r2SCAN gives Pt in place of W at the interface of WSi2(110) on Si(001) (0.56×10¹⁴ per cm²) (remark: another sort of site lies lower; an idealized interface; this method failed its lab check) a segregation energy E_seg from the WSi2 interior of -2.66 eV and a change in n-type Schottky barrier height (doped − undoped) of 0.03 eV. HSE06 predicts that SiO2/Si(001) graded interface with Ge substituted for Si (2D concentration of 1.69×10¹⁴ atoms per cm²) (remark: an idealized interface; this method failed its lab check) has an interfacial segregation energy (Si bulk reference) of -0.07 eV and an upward shift of the SiO2 band edges relative to silicon caused by the dopant of -0.06 eV. r2SCAN gives Br_i at the Si0.75Ge0.25/Si(110) heterointerface (2D concentration of 0.6×10¹⁴ atoms per cm²) (remark: another sort of site lies lower; the alloy is an ordered stand-in) an interfacial segregation energy (Si bulk reference) of -0.12 eV and a segregation energy E_seg from the Si0.75Ge0.25 interior of 0.00 eV. r2SCAN predicts that substitutional Ga on the Ge site at the NiGe(010)/Ge(001) interface (2D concentration of 1.55×10¹⁴ atoms per cm²) (remark: an idealized interface; this method failed its lab check) has an interfacial segregation energy (Ge bulk reference) of -0.62 eV, a segregation energy E_seg from the NiGe interior of -0.11 eV and a partition energy in NiGe relative to Ge of -0.50 eV.